{"formula": "In0.375Al0.625N/In0.375Ga0.625N on In0.375Ga0.625N(0001)", "xc": "HSE06+SOC", "calculated first layer's gap [eV]": 2.794, "calculated second layer's gap [eV]": 1.870}